First-principles data

Formula & Space group & Functional & Mean density of states in a window of roughly ±0.2 eV centred on E$_F$ [states/eV per atom] \\
\hline
BaGa$_3$Al & I4mm, #107 & AM05+SOC & 0.305 \\